Simulation summary

Crystal	Symmetry	Theory	Result
BaCa3Se4	Pm-3m	DFT (r2SCAN)	cell volume (8 atoms) 234.3 Å³; volume per atom 29.29 Å³
Mo$_2$O$_6$·H$_2$O	R3, rhombohedral	DFT (r2SCAN)	cell volume (hexagonal axes) 1337 Å³; number of formula units Z 9; volume per atom 13.51 Å³
In2SbAs	P-4m2	PBEsol+D3(BJ)	cell volume 123.5 Å³; number of formula units Z 1
Sr$_2$HgP$_2$	I4/mmm, tetragonal	SOGGA	cell volume 298.0 Å³; number of formula units Z 2
Ta2NbSe4S2	P3m1	r2SCAN+rVV10	cell volume 198.6 Å³; number of formula units Z 1; volume per atom 22.07 Å³
BaMgGa	P4/nmm, tetragonal	DFT-PBEsol	cell volume 176.0 Å³; number of atoms in the cell 6; volume per atom 29.34 Å³
RhAl$_3$	P4/nmm, tetragonal	DFT (r2SCAN)	cell volume 119.0 Å³; number of atoms in the cell 8; volume per atom 14.88 Å³
In$_3$Au$_2$P$_5$	P4/mmm, tetragonal	DFT-PBEsol	cell volume 203.3 Å³; number of atoms in the cell 10
Ti$_3$NbCo$_2$	P4/mmm, tetragonal	hybrid DFT (HSE06)	cell volume (Z = 1) 85.72 Å³
BaAs$_3$	C2/m, monoclinic	DFT (r2SCAN)	cell volume (Z = 4) 448.7 Å³
LaF3	Pnma	DFT (r2SCAN)	cell volume 228.8 Å³; number of formula units Z 4; volume per atom 14.30 Å³
Ni5SnP	P4/mmm	r2SCAN+rVV10	cell volume (7 atoms) 84.14 Å³; volume per atom 12.02 Å³
Ni$_2$AuSn	F$\bar{4}$3m, cubic	PET-OMat-S (machine-learned potential)	cell volume 242.5 Å³; number of atoms in the cell 16; volume per atom 15.16 Å³
BaNi(SeO$_3$)$_2$	C2/c, monoclinic	r2SCAN+U	cell volume 642.4 Å³; number of atoms in the cell 40
Sr$_2$TiSnO$_6$	I4/m, tetragonal	DFT-PBE	cell volume (20 atoms) 258.7 Å³; volume per atom 12.94 Å³
Cs$_2$Sn$_2$Br$_3$I$_3$	Pmmm, orthorhombic	DFT-PBE	cell volume 457.6 Å³; number of atoms in the cell 10
Hf$_2$Cr$_2$C$_3$	C2/m, monoclinic	DFT (r2SCAN)	cell volume (14 atoms) 165.1 Å³; volume per atom 11.79 Å³
K4ZnBiAs	R3m	DFT (LDA)	cell volume (hexagonal axes, 21 atoms) 776.7 Å³; volume per atom 36.98 Å³
half-Heusler HfRhSb	-	DFT (r2SCAN)	cell volume (Z = 4) 245.9 Å³
Li$_2$TaNbO$_6$	C2, monoclinic	SevenNet-0 (machine-learned potential)	cell volume 249.4 Å³; number of atoms in the cell 20
cubic GaN	-	hybrid DFT (HSE06)	cell volume (Z = 4) 90.94 Å³
SnZr$_2$SiO$_8$	Cmm2, orthorhombic	SevenNet-0+D3(BJ) (machine-learned potential)	cell volume 276.7 Å³; number of formula units Z 2; volume per atom 11.53 Å³
HfSn$_2$S$_4$Se$_2$	P$\bar{3}$m1, trigonal	rev-vdW-DF2	cell volume (9 atoms) 214.3 Å³
Y$_5$Ga$_2$	C2/c, monoclinic	DFT (r2SCAN)	cell volume 798.8 Å³; number of atoms in the cell 28
MgLa$_4$Ag$_2$Zn	R$\bar{3}$m, rhombohedral	vdW-DF2	cell volume (hexagonal axes) 739.9 Å³; number of atoms in the cell 24
Ti$_4$SiN$_2$	Cmcm, orthorhombic	DFT (r2SCAN)	cell volume (28 atoms) 338.2 Å³
MgPb4Se5	R-3m	hybrid DFT (HSE06)	cell volume (hexagonal axes, Z = 3) 824.5 Å³; volume per atom 27.48 Å³
BaAl$_4$	I4/mmm, tetragonal	PBEsol+D3	cell volume 225.6 Å³; number of formula units Z 2
HfGe$_3$O$_8$	I4/mmm, tetragonal	DFT (r2SCAN)	cell volume 227.6 Å³; number of atoms in the cell 24
CaPb$_2$Zr$_3$O$_9$	Amm2, orthorhombic	MACE-MPA-0 (machine-learned potential)	cell volume (30 atoms) 453.0 Å³; volume per atom 15.10 Å³
TaIrSi$_2$	Pmc2$_1$, orthorhombic	HSE03	cell volume 115.7 Å³; number of formula units Z 2; volume per atom 14.47 Å³
Y$_2$Ti$_2$O$_5$S$_2$	I4/mmm, tetragonal	DFT (r2SCAN)	cell volume 326.3 Å³; number of atoms in the cell 22